DFT results

BaAgInSn2 (I-4m2), (103) surface; DFT (r2SCAN) (remark: on the In side of (103), C next to Ba, H to Ba and Sn); r²SCAN barrier height E_b for dissociative chemisorption of gaseous CH4 2.039 eV; kinetic barrier to dissociation of surface-bound CH4 with the r2SCAN meta-GGA 2.19 eV; r2SCAN TS energy for CH4 dissociation relative to the gas-phase molecule and clean surface 2.04 eV